First-principles data

HfNb5Ta4 (space group P4/mmm) was studied in DFT (r2SCAN), where its unit cell volume (10 atoms) equals 184.3 Å³.
CdHgTe2 (space group P-4m2) was studied in Stillinger-Weber (force field), where its volume of the unit cell equals 135.4 Å³ and its number of formula units Z equals 1.
Within DFT (r2SCAN), Sc3GeS2 (space group P6322) is found to have a cell volume (Z = 4) of 459.4 Å³.
HfSeTe (space group P3m1) was studied in rVV10, where its unit cell volume equals 256.0 Å³ and its number of atoms in the cell equals 9.
Within MS0, Se2Y (space group P-1) is found to have a conventional cell volume of 161.2 Å³ and a number of formula units Z of 2.
AgHf (space group P4/nmm) was studied in rVV10, where its unit cell volume (Z = 2) equals 79.96 Å³ and its volume per atom equals 19.99 Å³.
AlLiO4Si (space group I212121) was studied in DFT (r2SCAN), where its unit cell volume equals 283.6 Å³, its number of atoms in the cell equals 28 and its volume per atom equals 10.13 Å³.
Ag2Pd3Sb (space group Cmmm) was studied in DFT (r2SCAN), where its conventional cell volume equals 201.6 Å³ and its number of atoms in the cell equals 12.
CsGaSe2 (space group I-4m2) was studied in DFT (r2SCAN), where its cell volume (8 atoms) equals 237.6 Å³.
Cu3Mg2Zn (space group R-3m) was studied in DFT (r2SCAN), where its conventional cell volume (hexagonal axes, Z = 3) equals 259.0 Å³.
Within PET-OMat-S (machine-learned potential), As3Ga6P2Sb (space group Pmm2) is found to have a unit-cell volume (12 atoms) of 284.5 Å³ and a volume per atom of 23.71 Å³.
Within DFT (r2SCAN), GaGeTa4 (space group I422) is found to have a unit cell volume (Z = 2) of 200.8 Å³ and a volume per atom of 16.73 Å³.
Within Stillinger-Weber (force field), STeZn2 (space group I-42d) is found to have a unit cell volume (16 atoms) of 386.8 Å³.
orthorhombic LaGaO3 (space group Pnma) was studied in HISS, where its volume of the unit cell equals 232.6 Å³, its number of formula units Z equals 4 and its volume per atom equals 11.63 Å³.
Within PET-OMat-S (machine-learned potential), CoFe2Mn3 (space group P2/m) (remark: not the ground state) is found to have a volume of the conventional unit cell (6 atoms) of 65.48 Å³.
Within r2SCAN+rVV10, H2O2Pb (space group Fdd2) is found to have a cell volume V of 501.6 Å³ and a number of atoms in the cell of 40.
Nd2O7Zr2 (space group Fd-3m) was studied in DFT (r2SCAN), where its unit cell volume (88 atoms) equals 1228 Å³.
CrCuO4 (space group P6422) was studied in DFT (r2SCAN), where its volume of the conventional unit cell equals 241.6 Å³ and its number of atoms in the cell equals 18.
Within DFT (r2SCAN), Ir7Ta (space group Fmmm) is found to have a unit cell volume of 466.2 Å³, a number of atoms in the cell of 32 and a volume per atom of 14.57 Å³.
Within PET-OMat-S (machine-learned potential), Bi2SiO5 (space group Cmc21) is found to have a cell volume V (32 atoms) of 462.9 Å³.
CdHgSSe (space group Pmm2) was studied in PET-OMAD-S (machine-learned potential), where its cell volume V (4 atoms) equals 106.7 Å³ and its volume per atom equals 26.69 Å³.
Ca2H6LiMn (space group Fm-3m) was studied in DFT (r2SCAN), where its cell volume V (Z = 4) equals 360.4 Å³.
Within PET-OMat-S (machine-learned potential), CoRuSi2Zr2 (space group C2/m) is found to have a unit cell volume (12 atoms) of 187.0 Å³.
Cu3HfLiS4 (space group P-43m) was studied in DFT (r2SCAN), where its volume of the unit cell equals 173.5 Å³ and its number of formula units Z equals 1.